Calculated properties

At the r²SCAN+rVV10 level, N16 Se3 Si8 W4 (P1) shows a conventional cell volume (Z = 1) of 423.2 Å³.